{"compound": "In2CeCs2As4", "space_group": "C2/m", "method": "r²SCAN+rVV10", "electron density of states mass [m_e]": 13, "effective density of conduction states at 300 K [per cm³]": 1.2e+21, "distance to the next conduction band [eV]": 0.04, "hole mass [m_e]": 1.3, "hole density of states mass [m_e]": 2.7, "effective density of valence states at 300 K [per cm³]": 1.1e+20}
{"compound": "Y6RhO12", "space_group": "R-3", "method": "r2SCAN", "electron density of states mass [m_e]": 13, "effective density of conduction states at 300 K [per cm³]": 1.2e+21, "distance to the next conduction band of its spin [eV]": 0.00, "hole mass [m_e]": 8.2, "hole density of states mass [m_e]": 16, "effective density of valence states at 300 K [per cm³]": 1.6e+21}
{"compound": "PuNaSiS4", "space_group": "P-1", "method": "r2SCAN", "electron density of states mass [m_e]": 10, "effective density of conduction states at 300 K [per cm³]": 8.2e+20, "distance to the next conduction band of its spin [eV]": 0.03, "distance to the conduction bottom of the other spin [eV]": 1.59, "hole mass [m_e]": 28, "hole density of states mass [m_e]": 10}
{"compound": "FrCr(SeO4)2", "space_group": "R-3", "method": "r²SCAN+U", "electron density of states mass [m_e]": 13, "effective density of conduction states at 300 K [per cm³]": 1.2e+21, "distance to the next conduction band of its spin [eV]": 0.01, "distance to the conduction bottom of the other spin [eV]": 0.29, "hole mass [m_e]": 17, "hole density of states mass [m_e]": 15}
{"compound": "InNaF4", "space_group": "P3_1", "method": "r2SCAN", "electron density of states mass [m_e]": 0.53, "effective density of conduction states at 300 K [per cm³]": 9.6e+18, "distance to the next conduction band [eV]": 1.78, "hole density of states mass [m_e]": 24, "effective density of valence states at 300 K [per cm³]": 2.9e+21, "distance to the next valence band [eV]": 0.00}
{"compound": "MgAs2S4", "space_group": "C2/m", "method": "r²SCAN+rVV10", "electron density of states mass [m_e]": 0.79, "effective density of conduction states at 300 K [per cm³]": 1.8e+19, "distance to the next conduction band [eV]": 1.47, "hole mass [m_e]": 0.73, "hole density of states mass [m_e]": 1.4, "effective density of valence states at 300 K [per cm³]": 4.4e+19}
{"compound": "Ca4NBr5", "space_group": "C2/m", "method": "r²SCAN+rVV10", "electron density of states mass [m_e]": 1.8, "effective density of conduction states at 300 K [per cm³]": 6.1e+19, "distance to the next conduction band [eV]": 0.32, "hole mass [m_e]": 4.9, "hole density of states mass [m_e]": 7.6, "effective density of valence states at 300 K [per cm³]": 5.3e+20}
{"compound": "NpInY2O8", "space_group": "Cmmm", "method": "r2SCAN", "electron density of states mass [m_e]": 28, "effective density of conduction states at 300 K [per cm³]": 3.7e+21, "distance to the next conduction band [eV]": 0.78, "hole mass [m_e]": 2.6, "hole density of states mass [m_e]": 4.2, "effective density of valence states at 300 K [per cm³]": 2.1e+20}
{"compound": "ZnO", "space_group": "Pbca", "method": "r2SCAN", "electron density of states mass [m_e]": 0.21, "effective density of conduction states at 300 K [per cm³]": 2.5e+18, "distance to the next conduction band [eV]": 4.34, "hole mass [m_e]": 1.3, "hole density of states mass [m_e]": 1.6, "effective density of valence states at 300 K [per cm³]": 5.1e+19, "experiment": "ZnO (wurtzite, P63mc): hole mass 0.59 m_e"}
{"compound": "Ba2TiOF6", "space_group": "Cc", "method": "r2SCAN", "electron density of states mass [m_e]": 25, "effective density of conduction states at 300 K [per cm³]": 3.1e+21, "distance to the next conduction band [eV]": 0.00, "hole mass [m_e]": 2.0, "hole density of states mass [m_e]": 9.5, "effective density of valence states at 300 K [per cm³]": 7.3e+20}
{"compound": "Rb2KAu3Sb2", "space_group": "R-3m", "method": "r²SCAN+rVV10", "electron density of states mass [m_e]": 0.51, "effective density of conduction states at 300 K [per cm³]": 9.2e+18, "distance to the next conduction band [eV]": 0.67, "hole mass [m_e]": 0.57, "hole density of states mass [m_e]": 3.0, "effective density of valence states at 300 K [per cm³]": 1.3e+20}
{"compound": "PdPt3S4", "space_group": "P42/m", "method": "r2SCAN", "electron density of states mass [m_e]": 0.93, "effective density of conduction states at 300 K [per cm³]": 2.3e+19, "distance to the next conduction band [eV]": 1.30, "hole mass [m_e]": 0.94, "hole density of states mass [m_e]": 4.6, "effective density of valence states at 300 K [per cm³]": 2.4e+20}